Computed values

Formula  Space group  Functional  Result
PtIrLaP2  #129  DFT (r2SCAN)  interband ε2 (0.5 eV) 48; interband ε2 (0.75 eV) 31; interband ε2 (1 eV) 20; interband ε2 (1.25 eV) 14; interband ε2 (1.5 eV) 13; interband ε2 (2 eV) 11
PdRh2Y2  #127  DFT (r2SCAN)  interband ε2 (3 eV) 16; interband ε2 (5 eV) 7.6